When La5InTe4 (I4/m) is calculated with r2SCAN+rVV10, the mean imaginary dielectric constant ε₂ due to interband transitions at wavelengths of 800 to 2500 nm is 15.
When BaAuInSn2 (Imm2) is calculated with r2SCAN, the mean imaginary dielectric constant ε₂ due to interband transitions at wavelengths of 800 to 2500 nm is 27.
When Hf3Pt4Si4 (Immm) is calculated with r2SCAN, the mean imaginary dielectric constant ε₂ due to interband transitions at wavelengths of 800 to 2500 nm is 29.
When Pd3Te2 (R32) is calculated with r2SCAN, the mean imaginary dielectric constant ε₂ due to interband transitions at wavelengths of 800 to 2500 nm is 37.
We ran r2SCAN on Sc4HfIn5 (P4/mmm) and found that its mean imaginary dielectric constant ε₂ due to interband transitions at wavelengths of 800 to 2500 nm is 24.
We ran r2SCAN on RhGe4 (P3121) and found that its mean imaginary dielectric constant ε₂ due to interband transitions at wavelengths of 800 to 2500 nm is 30.
When Hf2Pd3Au (P4mm) is calculated with r2SCAN, the mean imaginary dielectric constant ε₂ due to interband transitions at wavelengths of 800 to 2500 nm is 20.
When Ti2GaSi (P21/m) is calculated with r2SCAN, the mean imaginary dielectric constant ε₂ due to interband transitions at wavelengths of 800 to 2500 nm is 28.
When Pd7SnAs2 (I4/mmm) is calculated with r2SCAN, the mean imaginary dielectric constant ε₂ due to interband transitions at wavelengths of 800 to 2500 nm is 39.
When Y2Ni3AuSn4 (P-4m2) is calculated with r2SCAN, the mean imaginary dielectric constant ε₂ due to interband transitions at wavelengths of 800 to 2500 nm is 26.
When HoFeSi (P4/nmm) is calculated with r2SCAN, the mean imaginary dielectric constant ε₂ due to interband transitions at wavelengths of 800 to 2500 nm is 30.
When Zr2Ru5AlB2 (P4/mbm) is calculated with r2SCAN, the mean imaginary dielectric constant ε₂ due to interband transitions at wavelengths of 800 to 2500 nm is 32.
We ran r2SCAN on La2Rh3IrP4 (P-4m2) and found that its mean imaginary dielectric constant ε₂ due to interband transitions at wavelengths of 800 to 2500 nm is 26.
When NaSr2 (I4/mmm) is calculated with r2SCAN, the mean imaginary dielectric constant ε₂ due to interband transitions at wavelengths of 800 to 2500 nm is 24.
When TiNb2Ge6 (C222) is calculated with r2SCAN, the mean imaginary dielectric constant ε₂ due to interband transitions at wavelengths of 800 to 2500 nm is 27.
When Mg3Cu5 (P4/mmm) is calculated with r2SCAN, the mean imaginary dielectric constant ε₂ due to interband transitions at wavelengths of 800 to 2500 nm is 18.
When BaRuGa2Al (P4/mmm) is calculated with r2SCAN, the mean imaginary dielectric constant ε₂ due to interband transitions at wavelengths of 800 to 2500 nm is 7.1.
We ran r2SCAN on LaPd2As2 (P4/nmm) and found that its mean imaginary dielectric constant ε₂ due to interband transitions at wavelengths of 800 to 2500 nm is 34.
We ran r2SCAN on V5Ru3 (Cmmm) and found that its mean imaginary dielectric constant ε₂ due to interband transitions at wavelengths of 800 to 2500 nm is 58.
We ran r2SCAN on Bi6VO12 (R-3) and found that its mean imaginary dielectric constant ε₂ due to interband transitions at wavelengths of 800 to 2500 nm is 2.4.
We ran r2SCAN on HfNbZn (Amm2) and found that its mean imaginary dielectric constant ε₂ due to interband transitions at wavelengths of 800 to 2500 nm is 47.
When Ni3Pt (P4/mmm) is calculated with r2SCAN, the mean imaginary dielectric constant ε₂ due to interband transitions at wavelengths of 800 to 2500 nm is 39.
We ran r2SCAN on Hf3Ru2 (P4/mmm) and found that its mean imaginary dielectric constant ε₂ due to interband transitions at wavelengths of 800 to 2500 nm is 35.
We ran r2SCAN on Sc3RuPt2 (P-3m1) and found that its mean imaginary dielectric constant ε₂ due to interband transitions at wavelengths of 800 to 2500 nm is 24.